First-principles data

SmRbTe<sub>2</sub> [No. 166] was studied in GGA-PBEsol, where its energy to promote an f electron to empty band states (Hubbard-I limit) equals 6.6 eV.

Within GGA-PBEsol, AlGa<sub>3</sub>Sm [No. 119] is found to have an energy to promote an f electron to empty band states (Hubbard-I limit) of 6.0 eV.

Within GGA-PBEsol, Ra3Pr4O9 [R3] is found to have an energy to promote an f electron to empty band states (Hubbard-I limit) of 4.5 eV.

EuGeSbO6 [P312] was studied in GGA-PBEsol, where its energy to promote an f electron to empty band states (Hubbard-I limit) equals 8.5 eV.

Within GGA-PBEsol, Al<sub>3</sub>Ni<sub>2</sub>Yb [No. 191] is found to have an energy to promote an f electron to empty band states (Hubbard-I limit) of 5.7 eV.

Mo<sub>2</sub>EuNaO<sub>8</sub> [No. 12] was studied in GGA-PBEsol, where its energy to promote an f electron to empty band states (Hubbard-I limit) equals 8.0 eV.

Within GGA-PBEsol, zircon-type VYbO<sub>4</sub> is found to have an energy to promote an f electron to empty band states (Hubbard-I limit) of 7.1 eV.

Within GGA-PBEsol, EuLaO<sub>2</sub>Se [No. 63] is found to have an energy to promote an f electron to empty band states (Hubbard-I limit) of 8.0 eV.